Computed values

compound, symmetry, case, method, remark, result, experiment
MoAlSi, P3₂12, -, r²SCAN, -, "r2SCAN resistivity of a square wire of width 8 nm at 300 K, including any spin-orbit correction 37.4 μΩ·cm; τ_Drude (300 K, r2SCAN, SOC-corrected where applicable) 11.5 fs; r2SCAN Ziman electron-phonon resistivity at 77 K, SOC-corrected where applicable 4.32 μΩ·cm; plasma frequency (r2SCAN, with any SOC correction) 3.00 eV; phonon-limited temperature coefficient of resistivity α (300 K) 0.404 % per K; r2SCAN electrical resistivity anisotropy ratio (max/min, including any SOC correction) 2.45", -
SrLaAu₃, Cmcm, -, r²SCAN, -, Fermi-level density of states g(E_F) in the presence of SOC 0.48 per eV per atom, -
Sc₂AsTe, P6₃/mmc, -, MS0, -, formation energy from the elements -1.43 eV per atom, -
zinc-blende AlP, F-43m, "+2% uniaxial strain along [110], other dimensions held", HSE06+BSE, -, refractive index at 589 nm including excitonic effects 3.119, unstrained AlP (F-43m): refractive index 2.97 (at the band-gap energy)
Ca₃Ga₂Sn₂SiO₁₂, I4₁/acd, at 600 K, r²SCAN, -, upper cut-off frequency enclosing 50% of the integrated spectral thermal conductivity κ(ω) for 100 nm grains 71 cm-1; upper cut-off frequency enclosing 90% of the integrated spectral thermal conductivity κ(ω) for 100 nm grains 233 cm-1, -
Pa2MoSi2, P4/mbm, -, r²SCAN, -, number of electrons in occupied 6d states per Pa atom 3.2; barycentre of the filled part of the Pa 6d band referenced to the Fermi energy -2.80 eV; number of electrons in occupied 5f states per Pa atom 1.6; barycentre of the filled part of the Pa 5f band referenced to the Fermi energy -1.22 eV; number of electrons in occupied 4d states per Mo atom 5.2; barycentre of the filled part of the Mo 4d band referenced to the Fermi energy -1.73 eV, -
Cu₂CdSnTe₃Se, Cm, holes in the valence band, r²SCAN+SOC, "The undoped crystal's own electrons and holes change the coefficient by 10 μV/K or more up to 10¹⁹ per cm³ at 300 K, up to 10²⁰ at 600 K and up to 10²⁰ at 900 K, and the second set's often at heavier doping and lower temperature too. Those values, of which some even have their sign reversed, hang on the gap, and on giving electrons and holes the same relaxation time. r2SCAN usually makes a gap too narrow. HSE06 gives these bands a gap of 0.51 eV", "max. power factor/τ (Seebeck magnitude ≥ 100 μV/K, T = 300 K) 5.0 ×10¹⁰ W/(m K² s); max. power factor/τ (Seebeck magnitude ≥ 100 μV/K, T = 600 K) 19 ×10¹⁰ W/(m K² s)", -
B1 AlN, -, +1.2% biaxial strain in the (001) plane, PBEsol, -, lowest zone-center optical phonon frequency (negative if imaginary) 415.5 cm-1; average κ_L at 300 K 65.00 W/m-K; lattice contribution to the thermal conductivity normal to the c axis at 300 K 62.13 W/m-K; c-axis lattice thermal conductivity at 300 K 70.74 W/m-K; lattice thermal conductivity (κ_xx + κ_yy + κ_zz)/3 at 300 K with one isotope per element 65.05 W/m-K, "AlN (P63mc): thermal conductivity 2.5 W/(cm K), or 250 W/(m K) (single crystal, 300 K, grown by sublimation); unstrained AlN (wurtzite, P63mc): thermal conductivity 2.85 W/(cm K) (300 K, highest measured value), thermal conductivity 2.5 W/(cm K) (single crystal, 300 K)"
MgTi₃N₄, Cmmm, -, r²SCAN, -, bulk modulus K 261 GPa, -
PbCd₂O₄, Pbam, -, HSE06, -, theoretical band gap 1.16 eV, PbCd2O4 (amorphous): optical gap 1.8 eV
Ca₃AgIn₂, Cmmm, -, r²SCAN, -, elastic stiffness constant C44 33.2 GPa; elastic stiffness constant C55 37.0 GPa; elastic stiffness constant C66 1.8 GPa, -
YPt₂Zn₄(112) surface, I4/mmm, -, r²SCAN, -, E_surf 1.31 J/m2, -
amorphous Si51B27Na22 oxide, -, -, r²SCAN+rVV10, a learned potential made the glass, harmonic heat capacity at 100 K 0.332 J g⁻¹ K⁻¹; harmonic heat capacity at 150 K 0.487 J g⁻¹ K⁻¹; harmonic heat capacity at 200 K 0.616 J g⁻¹ K⁻¹; harmonic heat capacity at 250 K 0.723 J g⁻¹ K⁻¹; harmonic heat capacity at 300 K 0.814 J g⁻¹ K⁻¹; harmonic heat capacity at 400 K 0.955 J g⁻¹ K⁻¹, -
NiAgBi2, P-3m1, "(10-10) surface, no spin", r²SCAN+rVV10, -, E_surf 0.83 J/m2, -
C12H12HoNaO12, C2221, "(001) surface, ending in O over O and O, from the bulk band edges", r²SCAN+rVV10, 4f levels left out, surface ionization potential 7.24 eV, -
Zr₂Sn, P6₃/mmc, -, r²SCAN, -, formation energy from the elements -0.53 eV per atom, -
Bi₂Se₃, C2/m, -, r²SCAN shifted to the HSE06 gap+SOC, -, theoretical blueshift of the absorption onset from the bandgap 0.15 eV; direct absorption edge (α = 10 μm⁻¹) 1.38 eV; α_direct at λ = 589 nm 40 per μm; ideal PCE at 0.5 μm absorber thickness (direct transitions only) 17.6 %, -
Ba₅AgAu₄, P4/mmm, -, r²SCAN, -, "plasma energy ħω_p 4.97 eV; Fermi velocity v_F (rms) 6.04 ×10⁵ m/s; ρ_0 × λ 12.8 ×10⁻¹⁶ Ω m²; ω_p,min 4.84 eV; Drude plasma energy (maximum over directions) 5.03 eV; ρλ product along the best axis 12.4 ×10⁻¹⁶ Ω m²", -
Ba₆SeS₃Br₂, C2/m, -, r²SCAN+rVV10, -, nearest-neighbour Ba–S distance 3.12 Å; nearest-neighbour Ba–Se distance 3.26 Å; nearest-neighbour Ba–Br distance 3.35 Å, -
Ag₂CdGeTe₃Se, Cm, missing silver atom (V(Ag)), r²SCAN+rVV10 with HSE06 band edges, -, (0/-1) thermodynamic transition level above the valence band edge 0.04 eV; (0/-1) thermodynamic transition level below the conduction band edge 0.60 eV, -
Sc₂CF₂, R-3m, +0.75% biaxial strain in the (0001) plane, r²SCAN+D3(BJ), -, lowest zone-center optical phonon frequency (negative if imaginary) 173.6 cm-1, -
corundum-type V2O3, R-3c, -, PBEsol, -, density of states N(E) averaged over approximately E_F ± 0.2 eV 0.306 states/eV per atom; spin polarisation in the vicinity of the Fermi level 22.42 %; largest local magnetic moment (spin contribution) 1.013 Bohr magnetons, ordered moment 1.2 μB (for V)
YTi₂Pd₈, C2/m, -, r²SCAN, -, worst-axis resistivity scaling figure of merit ρ_0 × λ 32.1 ×10⁻¹⁶ Ω m², -
IrInO₄(001) surface, P2₁/c, 5.2 Å film, r²SCAN, -, CBM depth below vacuum 5.76 eV, -